DFT results

Crystal & Symmetry & Functional & Remark & Result \\
\hline
HfO6Ta3 & R-3 & r2SCAN & - & magnetic moment 0.00 μB/formula unit \\
I2OW & P42/mmc & r²SCAN+rVV10 & the magnetic order is undecided & net magnetic moment 0.00 μB/formula unit \\
La2Rh3Sn5 & Ibam & PBE & - & magnetic moment per formula unit 0.00 μB \\
CoFeCl4 & P-42c & r²SCAN+U+rVV10 & - & magnetic moment per formula unit 1.00 μB \\
SrPd2AuGa2 & Cmmm & r2SCAN & - & total magnetic moment 0.00 μB per formula unit \\
Hg3ZnBr4 & C2/m & r²SCAN+D4 & - & magnetic moment 0.00 μB/formula unit \\
rubidium hexafluoroscandate & Fm-3m & r2SCAN & - & magnetic moment per formula unit 0.00 μB \\
Ca3O4Sr & R-3m & r2SCAN & - & net moment per formula unit 0.00 μB \\
Co3Nb & Fmmm & PBEsol & another spin order may be lower & magnetic moment per formula unit 1.92 μB \\
I4MnRb2 & I4/mmm & rMS-RPBEl & - & total magnetic moment 0.00 μB per formula unit \\
BiCu3Se4 & I-42m & r2SCAN & - & magnetic moment 0.00 μB per formula unit \\
MoNa2O6Ti & R3 & r2SCAN & - & total spin moment 0.00 μB/formula unit \\
BiLiS2 & P3m1 & r2SCAN & - & total spin moment 0.00 μB/formula unit \\
As4KLaMn4 & P4/mmm & r2SCAN & - & net magnetic moment 0.00 μB/formula unit \\
InLiN & P63/mmc & r2SCAN & - & total spin moment per formula unit 0.00 μB \\
BeFeSiO4 & R-3 & r²SCAN+U & - & magnetic moment 0.00 μB per formula unit \\